Calculated properties

formula  space group  case  functional  remark  result
CaNb2F12  C2  electrons  HSE06 with spin–orbit coupling  The electrons are so heavy that they may hop rather than move in bands, which the calculation assumes  Seebeck coefficient at 300 K (doping 1e+18 per cm³) -790 μV/K; Seebeck coefficient at 300 K (doping 1e+19 per cm³) -592 μV/K; Seebeck coefficient at 300 K (doping 1e+20 per cm³) -393 μV/K; Seebeck coefficient at 300 K (doping 1e+21 per cm³) -192 μV/K
YCo(CN)6  P63/mmc  electrons  r2SCAN with spin–orbit coupling  -  Seebeck coefficient at 300 K (doping 1e+18 per cm³) -533 μV/K; Seebeck coefficient at 300 K (doping 1e+19 per cm³) -336 μV/K; Seebeck coefficient at 300 K (doping 1e+20 per cm³) -154 μV/K